* CrGa2Hf6Mn3N2 (space group Imma, No. 74): r2SCAN+DMFT at 600 K with a fixed double counting, paramagnetic charge gap of the paramagnetic DMFT solution 0.0 eV, instantaneous local moment (DFT+DMFT) 2.6 μB
* FeGe4Mn3 (space group R3, No. 146), double counting: fixed, bands: pbesol, kelvin: 600: PBEsol+DMFT at 600 K with a fixed double counting, paramagnetic charge gap of the paramagnetic DMFT solution 0.0 eV, m*/m_DFT from DMFT 3.69, electronic specific heat coefficient γ per formula unit from dynamical mean-field theory 108.3 mJ/(mol K²), maximum persistent local moment μ_loc (one Cartesian component, paramagnetic DMFT) 1.91 μB, largest instantaneous local magnetic moment along one axis from DMFT 2.62 μB
* Ba2N2Ni3 (space group Aea2, No. 41): PBEsol+DMFT at 600 K with a fixed double counting, paramagnetic charge gap of the paramagnetic DMFT solution 0.0 eV, m*/m_DFT from DMFT 1.62, electronic specific heat coefficient γ per formula unit from dynamical mean-field theory 24.3 mJ/(mol K²), largest instantaneous local magnetic moment along one axis from DMFT 1.07 μB, maximum persistent local moment μ_loc (one Cartesian component, paramagnetic DMFT) 0.21 μB
* Pd5V (space group P4/mmm, No. 123), double counting: fixed, bands: pbesol, kelvin: 600: PBEsol+DMFT at 600 K with a fixed double counting, paramagnetic charge gap of the paramagnetic DMFT solution 0.0 eV, m*/m_DFT from DMFT 1.50, electronic specific heat coefficient γ per formula unit from dynamical mean-field theory 12.9 mJ/(mol K²), maximum persistent local moment μ_loc (one Cartesian component, paramagnetic DMFT) 0.86 μB, largest instantaneous local magnetic moment along one axis from DMFT 2.09 μB